## calcium nitride [Ia-3], absolute temperature 300 K
DFT (r2SCAN) results
isotopically pure lattice thermal conductivity: 6.9 W/(m K)
isochoric heat capacity: 1.92 MJ/(m³ K)
heat capacity weighted anharmonic linewidth percent of frequency: 2.2
cubic forces at classical thermal displacements percent of harmonic: 15